Computed values

r²SCAN run on Ba2CuAgAu6 in C2/m, monoclinic finished: average Ba Bader charge = 1.42 e, average Cu Bader charge = 0.24 e, average Ag Bader charge = 0.00 e, average Au Bader charge = -0.51 e
r2SCAN+rVV10 run on NaSrAg2Te4 in I4mm, tetragonal finished: average Na Bader charge = 0.87 e, average Ag Bader charge = 0.09 e, average Sr Bader charge = 1.45 e, average Te Bader charge = -0.62 e